Within r2SCAN+rVV10, Rb2SnBrCl5 in I4mm is found to have a conventional cell volume (Z = 2) of 519.5 Å³. Within LDA, Hf2RuZn in P4/mmm is found to have a unit cell volume of 65.82 Å³ and a number of formula units Z of 1. CsBaCl3 in Pnma was studied in PBE, where its unit-cell volume equals 755.4 Å³ and its number of atoms in the cell equals 20. Within r2SCAN, SrMg2O3 in Pmmn is found to have a unit cell volume (Z = 2) of 144.0 Å³ and a volume per atom of 12.00 Å³. Within r2SCAN, Ca3MgAg8 in R3m is found to have a unit cell volume (hexagonal axes, 36 atoms) of 765.7 Å³ and a volume per atom of 21.27 Å³. ZrGa2-type TiAl2 was studied in PBEsol, where its unit cell volume (Z = 4) equals 186.7 Å³. BeCrV2B2O12 in C2 was studied in r2SCAN+rVV10, where its unit cell volume equals 481.0 Å³, its number of atoms in the cell equals 36 and its volume per atom equals 13.36 Å³. V7Sn in I4/mmm was studied in PBEsol, where its conventional cell volume equals 222.2 Å³, its number of atoms in the cell equals 16 and its volume per atom equals 13.89 Å³. Sb2GaP2As in I-4m2 was studied in PET-MAD-S 1.6 (machine-learned potential), where its unit cell volume equals 315.7 Å³ and its number of formula units Z equals 2. Within rigid-ion Morse (force field), Sr2ZrTiO6 in I4/m is found to have a unit cell volume (20 atoms) of 261.9 Å³. YPtSn in P63mc was studied in SCAN+rVV10, where its unit cell volume (6 atoms) equals 129.4 Å³. Au2AgCu in Cmmm was studied in HSE06, where its cell volume V equals 130.4 Å³ and its number of atoms in the cell equals 8. PbTa7O9 in P4/mmm was studied in r2SCAN, where its unit cell volume equals 215.8 Å³, its number of formula units Z equals 1 and its volume per atom equals 12.70 Å³. Within r2SCAN+rVV10, Cs2HgSiO4 in C2 is found to have a cell volume V of 294.7 Å³ and a number of formula units Z of 2. Within MACE-MPA-0 (machine-learned potential), Al2PSb in R3m is found to have a volume of the unit cell (hexagonal axes) of 296.6 Å³ and a number of atoms in the cell of 12. Within MACE-MPA-0 (machine-learned potential), Nb2O5 in Pmmn is found to have a unit cell volume (Z = 2) of 206.1 Å³. GdSI in Pmmn was studied in r2SCAN+rVV10, where its unit cell volume equals 209.3 Å³ and its number of atoms in the cell equals 6. MnGaSi in Pnma was studied in MACE-MPA-0 (machine-learned potential), where its unit cell volume equals 148.9 Å³, its number of atoms in the cell equals 12 and its volume per atom equals 12.41 Å³. CoNiB2 in Pmmn was studied in r2SCAN, where its volume of the unit cell (8 atoms) equals 62.16 Å³. Within r2SCAN, Zn2GeSe4 in Fd-3m is found to have a unit-cell volume of 1229 Å³, a number of formula units Z of 8 and a volume per atom of 21.94 Å³. Within HSEsol, K4ZnP2 in R-3m is found to have a volume of the conventional unit cell (hexagonal axes, 21 atoms) of 701.2 Å³. Within r2SCAN, Sr2MnRh3Ge4 in P-4m2 is found to have a unit cell volume (Z = 1) of 191.0 Å³. InTi3Ag2 in P4/mmm was studied in PBEsol, where its conventional cell volume (6 atoms) equals 102.8 Å³ and its volume per atom equals 17.13 Å³. TaBe in Cmcm was studied in r2SCAN, where its unit-cell volume (8 atoms) equals 104.3 Å³. Sn6PbSi3 in Cm was studied in r2SCAN, where its conventional cell volume equals 612.5 Å³, its number of formula units Z equals 2 and its volume per atom equals 30.63 Å³. Li2SnSeS2 in Cmc21 was studied in HSE06+D3, where its volume of the conventional unit cell equals 524.4 Å³ and its number of formula units Z equals 4. V2H in P42/m was studied in r2SCAN, where its cell volume V equals 118.6 Å³ and its number of atoms in the cell equals 12. K4B3N3 in P321 was studied in r2SCAN, where its conventional cell volume equals 336.6 Å³, its number of atoms in the cell equals 10 and its volume per atom equals 33.66 Å³. Within r2SCAN+D3(BJ), Ga4SeS3 in Cm is found to have a unit cell volume of 356.5 Å³, a number of atoms in the cell of 16 and a volume per atom of 22.28 Å³. Within r2SCAN, La2PdAu in Amm2 is found to have a unit cell volume (Z = 2) of 214.0 Å³ and a volume per atom of 26.75 Å³. SrZr27Ti26C54 in P-1 was studied in r2SCAN, where its cell volume equals 1270 Å³, its number of atoms in the cell equals 108 and its volume per atom equals 11.76 Å³. Within PBE+D3, Bi3SbTe6 in Pm is found to have a cell volume (10 atoms) of 347.0 Å³.